Simulation summary

Measurements on CeIn3 (Pm-3m) find an ordered moment of 0.65 μB (AuCu3 type, for Ce). According to revTPSS, CeIn3 (Pm-3m) has a spin moment of Ce of 0.77 μB.